Simulation summary

With r2SCAN+rVV10 with HSE06 band edges, we obtain for a nitrogen dopant on an oxygen site in ε-molybdic oxide (position 2e, fractional coordinates 0.23, 0.25, 0.45, with the crystal's decomposition phases as atomic reservoirs) (remark: further charges may be stable) a ΔEf(q = +3) with the Fermi energy at the VBM of -0.84 eV, a ΔEf(q = +2) with the Fermi energy at the VBM of 0.86 eV, a ΔEf(q = +1) with the Fermi energy at the VBM of 2.50 eV and a ΔEf(q = -1) with the Fermi energy at the VBM of 6.66 eV.
With r2SCAN with HSE06 band edges, we obtain for an oxygen dopant on a phosphorus site in ordered ZnGe0.5Si0.5P2 [I-4, No. 82] (Δμ at the growth limit of lowest defect ΔHf) a ΔEf(q = +1) with the Fermi energy at the VBM of 1.59 eV, a ΔEf(q = 0) with the Fermi energy at the VBM of 2.47 eV and a ΔEf(q = -1) with the Fermi energy at the VBM of 3.46 eV.